## CsIrO4 (space group I41/a)
r2SCAN results
size of the O NMR quadrupolar coupling CQ: 7.18 MHz
O NQR frequency ν_NQR (highest line): 2.15 MHz

## BaInGe2Se6 (space group C2/c)
r²SCAN+rVV10 results
size of the In NMR quadrupolar coupling CQ: 93.1 MHz
In NQR frequency ν_NQR (highest line): 14.8 MHz
EFG Vzz (Ge): 5.43 ×10²¹ V/m²
ηQ(Ge): 0.16
size of the Ge NMR quadrupolar coupling CQ: 25.7 MHz
Ge NQR frequency ν_NQR (highest line): 4.28 MHz

## AlGaSc₂C (space group P4/mmm)
r2SCAN results
size of the Ga NMR quadrupolar coupling CQ: 10.7 MHz
Ga NQR frequency ν_NQR (highest line): 5.36 MHz
EFG Vzz (Al): -5.72 ×10²¹ V/m²
ηQ(Al): 0.00
size of the Al NMR quadrupolar coupling CQ: 20.3 MHz
Al NQR frequency ν_NQR (highest line): 6.09 MHz

## ThCu₂Rb₂S₄ (space group C2/m)
r2SCAN results
size of the Cu NMR quadrupolar coupling CQ: 6.01 MHz
Cu NQR frequency ν_NQR (highest line): 3.30 MHz
EFG Vzz (Th): 15.7 ×10²¹ V/m²
ηQ(Th): 0.23
size of the Th NMR quadrupolar coupling CQ: 1180 MHz
Th NQR frequency ν_NQR (highest line): 350 MHz

## W₃VTa (space group Cmcm)
r2SCAN results
size of the V NMR quadrupolar coupling CQ: 0.932 MHz
V NQR frequency ν_NQR (highest line): 0.199 MHz

## SrMg2IrGa (space group P4/mmm)
r2SCAN results
size of the Mg NMR quadrupolar coupling CQ: 23.2 MHz
Mg NQR frequency ν_NQR (highest line): 6.85 MHz
EFG Vzz (Ga): -21.8 ×10²¹ V/m²
ηQ(Ga): 0.00
size of the Ga NMR quadrupolar coupling CQ: 90.1 MHz
Ga NQR frequency ν_NQR (highest line): 45.1 MHz

## AlCaPO (space group Pmc2₁)
r2SCAN results
size of the O NMR quadrupolar coupling CQ: 2.53 MHz
O NQR frequency ν_NQR (highest line): 0.695 MHz

## LaCaLiS₃ (space group Pnma)
r2SCAN results
size of the Ca NMR quadrupolar coupling CQ: 1.24 MHz
Ca NQR frequency ν_NQR (highest line): 0.258 MHz
EFG Vzz (La): -5.08 ×10²¹ V/m²
ηQ(La): 0.75
size of the La NMR quadrupolar coupling CQ: 25.3 MHz
La NQR frequency ν_NQR (highest line): 5.10 MHz

## BiNaRbCs (space group P6₃mc)
r²SCAN+rVV10 results
size of the Rb NMR quadrupolar coupling CQ: 2.00 MHz
Rb NQR frequency ν_NQR (highest line): 1.00 MHz
EFG Vzz (Na): 1.64 ×10²¹ V/m²
ηQ(Na): 0.00
size of the Na NMR quadrupolar coupling CQ: 4.14 MHz
Na NQR frequency ν_NQR (highest line): 2.07 MHz

## MgMnScS4 (space group C2/c)
r2SCAN results
size of the Mn NMR quadrupolar coupling CQ: 5.23 MHz
Mn NQR frequency ν_NQR (highest line): 1.41 MHz
EFG Vzz (Sc): -1.44 ×10²¹ V/m²
ηQ(Sc): 0.84
size of the Sc NMR quadrupolar coupling CQ: 7.64 MHz
Sc NQR frequency ν_NQR (highest line): 1.51 MHz

## In₂Nb₂Ti₄C (space group I4/mmm)
r2SCAN results
size of the Nb NMR quadrupolar coupling CQ: 131 MHz
Nb NQR frequency ν_NQR (highest line): 21.8 MHz
EFG Vzz (In): 0.81 ×10²¹ V/m²
ηQ(In): 0.00
size of the In NMR quadrupolar coupling CQ: 15.2 MHz
In NQR frequency ν_NQR (highest line): 2.53 MHz

## BiPb₂NaSe₄ (space group P2/m)
r²SCAN+rVV10 results
size of the Bi NMR quadrupolar coupling CQ: 163 MHz
Bi NQR frequency ν_NQR (highest line): 27.1 MHz